Ba4Ag [Fdd2] by r²SCAN => mean Bader charge on barium atoms 0.43 e, mean Bader charge on silver atoms -1.73 e
Ti3VIn2 [P-3m1] by r²SCAN => mean Bader charge on titanium atoms 0.91 e, mean Bader charge on vanadium atoms -0.04 e, mean Bader charge on indium atoms -1.35 e